{"compound": "Al2BeSiN4", "space_group": "I-42m, No. 121", "system": "negative charge carriers (e⁻)", "method": "HSE06 with spin–orbit coupling", "(S²σ/τ)_max at T = 300 K [×10¹⁰ W/(m K² s)]": 5.6, "(S²σ/τ)_max at T = 600 K [×10¹⁰ W/(m K² s)]": 19, "(S²σ/τ)_max at T = 900 K [×10¹⁰ W/(m K² s)]": 37}